Computed values

According to r2SCANh, Ag$_{12}$Hg$_6$SnGe$_6$S$_{23}$ (#1) has a total magnetic moment per formula unit of 0.00 μB.
According to r²SCAN, NaAuAl (#62) has a total magnetic moment per formula unit of 0.00 μB.
At the HISS level, Co$_3$Ga$_2$Sn$_2$ (#12) (remark: another spin order may be lower) shows a total magnetic moment per formula unit of 3.23 μB.
At the PBE0 level, VOF2 (I4cm) shows a total magnetic moment per formula unit of 0.00 μB.
At the r2SCAN+rVV10 level, Sr$_3$GeO (#62) shows a total magnetic moment per formula unit of 0.00 μB.
At the optB86b-vdW level, Rb2PtCl2F4 (I4/mmm) shows a total magnetic moment per formula unit of 0.00 μB.
At the GGA-PBEsol level, Hf$_2$NbMo$_2$C$_4$H (#12) shows a total magnetic moment per formula unit of 0.00 μB.
At the r²SCAN level, MgAgAs-type LuPtSb shows a total magnetic moment per formula unit of 0.00 μB.
According to r2SCAN+rVV10, HgGeSe (P21/m) has a total magnetic moment per formula unit of 0.00 μB.
According to r²SCAN, EuNbO$_3$ (#74) (remark: the magnetic order is undecided) has a total magnetic moment per formula unit of 6.81 μB.
At the r²SCAN level, Hf6FeSb2 (P-62m) shows a total magnetic moment per formula unit of 0.00 μB.
At the HSE level, LaSiO$_2$N (#123) shows a total magnetic moment per formula unit of 0.00 μB.
According to r²SCAN, Ho$_2$O$_2$(SO$_4$) (#15) (remark: 4f moments left out) has a total magnetic moment per formula unit of 0.00 μB.
According to r2SCAN+D3, ZrNI (P4/nmm) has a total magnetic moment per formula unit of 0.00 μB.
At the r2SCAN+U level, Rb5Ce2Cl12 (C2/m) shows a total magnetic moment per formula unit of 1.00 μB.
According to r2SCAN+U, FeScF6 (R-3) has a total magnetic moment per formula unit of 0.00 μB.
According to r2SCAN+U, Bi$_2$FeTiO$_6$ (#1) has a total magnetic moment per formula unit of 0.00 μB.
According to HSEsol, chalcopyrite MgSnSb$_2$ has a total magnetic moment per formula unit of 0.00 μB.
At the HSE level, Ba2RuTaO6 (P4/mmm) (remark: another spin order may be lower) shows a total magnetic moment per formula unit of 1.02 μB.
According to HSE, NaCrSi$_2$O$_6$ pyroxene has a total magnetic moment per formula unit of 3.0 μB.
According to PBE+U, Ba$_2$MnO$_3$F (#129) has a total magnetic moment per formula unit of 4.00 μB.
At the r²SCAN level, Ta3Fe (P21/m) shows a total magnetic moment per formula unit of 0.25 μB.
According to r2SCANh, IrGa32As7P24 (P-43m) has a total magnetic moment per formula unit of 0.00 μB.
According to DFT-LDA, Mn$_3$Ni$_3$BiP$_2$ (#174) (remark: another spin order may be lower) has a total magnetic moment per formula unit of 9.42 μB.